DFT results

crystal & symmetry & method & Wulff area fraction of the main facet family [%] & elongation ratio of the Wulff shape & sphericity of the Wulff shape \\
\hline
RbSc$_{19}$Zr$_{4}$O$_{4}$ & P$\bar{6}$m2, hexagonal & r²SCAN & 84 & 1 & 0.44 \\